tetragonal CaAgZnSn₂ [I-4m2, no. 119] by r2SCAN → average Bader charge of Ca 1.43 e, average Bader charge of Ag -0.40 e, average Bader charge of Zn 0.07 e, average Bader charge of Sn -0.55 e
monoclinic Cu₂CdGeTe₂S₂ [C2, no. 5] by r2SCAN → average Bader charge of Cu 0.40 e, average Bader charge of Cd 0.76 e, average Bader charge of Ge 0.85 e, average Bader charge of Te -0.37 e, average Bader charge of S -0.84 e
MgHfAgIn [P4mm] by r2SCAN → average Bader charge of Mg 1.52 e, average Bader charge of Hf 1.02 e, average Bader charge of Ag -1.49 e, average Bader charge of In -1.05 e
hexagonal Ta₃B₂S [P6₃/mmc, no. 194] by r2SCAN → average Bader charge of Ta 1.56 e, average Bader charge of B -1.70 e, average Bader charge of S -1.28 e